Calculated properties

Compound; Space group; Theory; Remark; Result
BaWN₃; C2/m; DFT-PBEsol; -; "cell volume V 332.2 Å³; number of atoms in the cell 20"
COTe; R3m; rVV10; -; cell volume V (hexagonal axes, 9 atoms) 236.0 Å³
ErCoMnSi₂; I-4m2; SevenNet-0 (machine-learned potential); not the ground state; cell volume V (Z = 2) 150.1 Å³
Ga₄Al₂N₅P; Cm; DFT-PBEsol; -; "cell volume V 297.2 Å³; number of formula units Z 2"
RbNa₂BN₂; I4/mmm; DFT-r2SCAN; -; "cell volume V 188.8 Å³; number of formula units Z 2; volume per atom 15.73 Å³"
RaOs₄Sb₁₂; Im-3; DFT-r2SCAN; -; "cell volume V (Z = 2) 836.1 Å³; volume per atom 24.59 Å³"
MoVSe4; P-6m2; rVV10; -; "cell volume V 127.1 Å³; number of atoms in the cell 6; volume per atom 21.19 Å³"
TiTaCu₂; P-6m2; EAM (force field); -; "cell volume V 58.66 Å³; number of formula units Z 1"